With r²SCAN+U, we obtain for the sodium lithium iron oxide NaLiFe2O4 (space group No. 74) a unit cell volume of 315.8 Å³, a number of atoms in the cell of 32 and a volume per atom of 9.870 Å³.

With HSE, we obtain for the yttrium indium tin carbide Y6InSnC2 (space group No. 225) a cell volume V of 937.0 Å³ and a number of atoms in the cell of 40.

With rVV10, we obtain for the zirconium platinum sulfide ZrPtS4 (space group No. 12) a volume of the conventional unit cell (48 atoms) of 1038 Å³ and a volume per atom of 21.63 Å³.

With r²SCAN+SOC, we obtain for intermetallic TiIrRhIn (space group No. 119) a volume of the conventional unit cell (Z = 2) of 124.7 Å³ and a volume per atom of 15.58 Å³.

With r²SCAN, we obtain for intermetallic ScVRe (space group No. 74) a unit-cell volume (Z = 4) of 202.3 Å³ and a volume per atom of 16.86 Å³.

With LDA, we obtain for the cadmium tin oxide CdSn3O4 (space group No. 38) a unit cell volume (Z = 2) of 262.2 Å³.

Calculations on Nb4N5 (space group I4/m) with r²SCAN yield a volume of the unit cell (18 atoms) of 202.7 Å³.

Calculations on the nickel telluride Ni3Te4 (space group No. 12) with r²SCAN yield a unit cell volume (14 atoms) of 285.3 Å³.